[PBEsol+DMFT] Ru2In3Pb (space group Fmmm): linear specific heat coefficient γ = 8.484 mJ/(mol K²)
[PBEsol+DMFT] NiSb₂ (nickel diantimonide) (space group Fm3̄m, cubic), in the PtSb₂ lattice: linear specific heat coefficient γ = 3.570 mJ/(mol K²)
[PBEsol+DMFT] TiRhCoIn (space group I4̄m2, tetragonal): linear specific heat coefficient γ = 21.820 mJ/(mol K²)
[PBEsol+DMFT] IrRu3 (space group P63/mmc): linear specific heat coefficient γ = 8.328 mJ/(mol K²)
[PBEsol+DMFT] MoTiSnS₆ (space group P3m1, trigonal): linear specific heat coefficient γ = 5.121 mJ/(mol K²)
[PBEsol+DMFT] ZrMo₂Si₆ (space group C222, orthorhombic): linear specific heat coefficient γ = 4.761 mJ/(mol K²)
[PBEsol+DMFT] CuClI (space group P1̄, triclinic): linear specific heat coefficient γ = 2.625 mJ/(mol K²)
[PBEsol+DMFT] Nb8Re (space group I4/mmm), at 8 GPa: linear specific heat coefficient γ = 25.416 mJ/(mol K²)